* RbBS$_3$ in #14, at a temperature of 300 K: r2SCAN median speed (heat carriers along the worst direction) 1.3 km/s, median lifetime (heat carriers along the worst direction) 6.6 ps
* TiPbO$_3$ in #148, at a temperature of 300 K: r2SCAN+rVV10 median speed (heat carriers along the best direction) 1.9 km/s, median lifetime (heat carriers along the best direction) 15 ps
* AgScSe$_2$O$_8$ in #12, at a temperature of 300 K: r2SCAN median speed (heat carriers) 1.9 km/s
* RhSbSe$_4$ in #12, at a temperature of 600 K: r2SCAN+rVV10 median speed (heat carriers along the best direction) 2.1 km/s, median lifetime (heat carriers along the best direction) 11 ps
* Gd$_2$OSe$_2$ in #62, at a temperature of 600 K: r2SCAN median speed (heat carriers along the best direction) 1.6 km/s, median lifetime (heat carriers along the best direction) 3.9 ps
* MoBaSbO$_6$ in #149, at a temperature of 300 K: r2SCAN+U median speed (heat carriers along the best direction) 2.0 km/s, median lifetime (heat carriers along the best direction) 5.9 ps
* ZnMg$_2$BN$_3$ in #194, at a temperature of 300 K: r2SCAN median speed (heat carriers along the best direction) 2.8 km/s, median lifetime (heat carriers along the best direction) 12 ps
* FeMgP$_2$O$_7$ in #2, at a temperature of 300 K: r2SCAN+U median speed (heat carriers along the best direction) 2.6 km/s, median lifetime (heat carriers along the best direction) 8.8 ps
* LiRbO in #62, at a temperature of 300 K: r2SCAN median speed (heat carriers along the best direction) 3.1 km/s, median lifetime (heat carriers along the best direction) 0.80 ps
* Sn3O4 in P42/mbc, at 300 K: r2SCAN median speed (heat carriers along the best direction) 2.0 km/s, median lifetime (heat carriers along the best direction) 31 ps
* PdCs$_2$As$_2$ in #63, at a temperature of 300 K: r2SCAN+rVV10 median speed (heat carriers along the worst direction) 1.0 km/s, median lifetime (heat carriers along the worst direction) 9.2 ps
* Ti$_3$SeCl$_7$ in #143, at a temperature of 600 K: r2SCAN+U+rVV10 median speed (heat carriers along the worst direction) 1.4 km/s, median lifetime (heat carriers along the worst direction) 7.1 ps
* clinopyroxene ZnSiO$_3$ in #15, at a temperature of 300 K: r2SCAN median speed (heat carriers along the worst direction) 1.9 km/s, median lifetime (heat carriers along the worst direction) 3.9 ps
* ThSe3 in P21/m, at 600 K: r2SCAN+rVV10 median speed (heat carriers along the best direction) 1.3 km/s, median lifetime (heat carriers along the best direction) 9.1 ps
* Cu$_2$K$_3$O$_4$ in #63, at a temperature of 300 K: r2SCAN median speed (heat carriers along the best direction) 2.1 km/s, median lifetime (heat carriers along the best direction) 2.0 ps
* Cu3Mo2O9 in P-1, at 300 K: r2SCAN median speed (heat carriers) 1.8 km/s